First-principles data

| Compound | Symmetry | System | Functional | Result |
|---|---|---|---|---|
| Ca2Si5N8 | P21 | - | DFT-r2SCAN | elastic constant C$_{11}$ 290 GPa; elastic constant C$_{12}$ 89.4 GPa; elastic constant C$_{13}$ 53.2 GPa; elastic constant C$_{22}$ 319 GPa; elastic constant C$_{23}$ 119 GPa; elastic constant C$_{33}$ 234 GPa |
| Ba$_{3}$YB$_{9}$O$_{18}$ | #176 | - | r2SCAN+SOC | SOC-corrected r2SCAN band gap 5.98 eV |
| Ag$_{6}$IF$_{12}$ | #148 | - | DFT-HSE06 | calculated band gap 0.0 eV |
| ZnIn2Se2S2 | C2 | - | r2SCAN+rVV10 and r2SCAN | highest longitudinal piezoelectric constant e 0.33 C/m2; maximum longitudinal piezoelectric coefficient d$_{33}$* 5.4 pC/N; largest shear component of the piezoelectric strain tensor 9.6 pC/N; absolute value of the hydrostatic piezoelectric modulus d$_{h}$ 0.2 pC/N; largest longitudinal piezoelectric voltage constant 61.9 mV m/N; max. coupling kt² 1.5 % |
| NbMnPt$_{6}$ | #123 | - | DFT-r2SCAN | bulk modulus 245 GPa |
| GeSb$_{2}$Se$_{4}$ | #166 | -2.25% uniaxial deformation along [0001] | r2SCAN+rVV10 | lowest optical phonon frequency at Γ (imaginary shown as negative) -26.65 1/cm |
| Ba$_{2}$GeSb$_{2}$ | #14 | - | r2SCAN+rVV10 | energy spacing of the two uppermost valence bands 0.20 eV |
| TeSeO$_{6}$ | #148 | -1.2% uniaxial deformation along [0001] | G0W0+BSE | n at 589 nm including e–h interaction 2.307 |
| Pm-3m SrHg(110) on F-43m InSb(110) | - | - | r2SCAN+rVV10 | shortest interatomic distance across the interface 2.97 Å; interface dipole Δ -1.48 eV |
| GaCr4Te8 | F-43m | - | r2SCAN+rVV10 | average volume per atom 27 Å³/atom |
| Rb$_{2}$Li$_{2}$CaBr$_{6}$ | #12 | - | r2SCAN+rVV10 | electron effective mass m* 0.39 m0 |
| Sc6C2ON2 | C2/m | - | DFT-r2SCAN | principal EFG component V$_{zz}$ at the C site 0.48 ×10²¹ V/m²; EFG asymmetry (C) 0.71; principal EFG component V$_{zz}$ at the O site -1.21 ×10²¹ V/m²; EFG asymmetry (O) 0.83; O quadrupolar coupling magnitude 0.748 MHz; O NQR frequency ν$_{NQR}$ (highest line) 0.203 MHz |